CuSeS (P2₁3, no. 198)
functional: PBE
cell volume V: 215.9 Å³
number of formula units Z: 4
volume per atom: 17.99 Å³

Sb8Te3 (R-3m)
functional: rev-vdW-DF2
cell volume V (hexagonal axes, Z = 3): 1052 Å³

GeSeS (Cc, no. 9)
functional: HSE06
cell volume V: 320.4 Å³
number of atoms in the cell: 12

BaLaIr (P3m1, no. 156)
functional: TPSS
cell volume V (3 atoms): 114.3 Å³

Au₃Cu (P2₁/m, no. 11)
functional: r²SCAN
cell volume V: 258.5 Å³
number of atoms in the cell: 16
volume per atom: 16.15 Å³

W2MoS2Se2Te2 (P3m1)
functional: SevenNet-0+D3(BJ) (machine-learned potential)
cell volume V (9 atoms): 187.7 Å³

BaNb₂O₆ (P3̄1m, no. 162)
functional: MACE-MPA-0 (machine-learned potential)
cell volume V: 147.1 Å³
number of formula units Z: 1

Fe2CoGa (F-43m)
functional: PBE0
cell volume V (16 atoms): 206.6 Å³
volume per atom: 12.91 Å³